Computed values

Crystal  Symmetry  System  Functional  Average DOS within approximately ±0.4 eV of the Fermi level [states/eV per atom]
HfZr3N4  P-6m2  neutral N vacancy (next to 6 Zr), 32-atom cell  rev-vdW-DF2  0.319